First-principles data

* tetragonal AgFe₂GaTe₄ (space group I4̄2m): r²SCAN+rVV10 vibrational free energy at 50 K 22 meV atom⁻¹, vibrational free energy at 100 K 15 meV atom⁻¹, vibrational free energy at 200 K -12 meV atom⁻¹, vibrational free energy at 298 K -50 meV atom⁻¹, vibrational free energy at 600 K -212 meV atom⁻¹, vibrational free energy at 1000 K -486 meV atom⁻¹
* Mg(101̄1)/ScPO₄(110), lattice match 2: r²SCAN+rVV10 with HSE06 band edges (remark: this method failed a lab check: a barrier's change between two metals on one substrate) Ec − EF at the interface 1.33 eV, EF − Ev at the interface 5.38 eV
* Al deposited on AlSb(001): r²SCAN with HSE06 band edges (remark: this method failed a lab check: a barrier's change between two contacts on one III–V crystal; this method failed a lab check: a barrier's change between two nitrides or other such compounds on Si or Ge) Ec − EF at the interface 0.95 eV, EF − Ev at the interface 0.62 eV
* monoclinic CaMg₂Au₈ (space group C2/m): r2SCAN elastic tensor component C44 42.1 GPa, elastic tensor component C55 23.0 GPa, elastic tensor component C66 40.0 GPa, elastic tensor component C15 -9.5 GPa, elastic tensor component C25 -1.2 GPa, elastic tensor component C35 1.2 GPa
* InSb3S6 (space group P21/m), sheet, 1 layer: HISS+SOC surface IP 6.43 eV
* tetragonal MnPt₂Cu (space group I4/mmm): r2SCAN real permittivity ε′ at 633 nm -1.2, imaginary part of the dielectric constant at a wavelength of 633 nm 21
* Sc2Au2Cd3 (space group R-3m), -3.6% biaxial strain in the (0001) plane, other dimensions held: AM05 computed band-gap energy 0.00 eV
* tetragonal ordered RuIn₀.₂Al₀.₈ (space group P4/mmm): r2SCAN average volume per atom 13.9 Å3/atom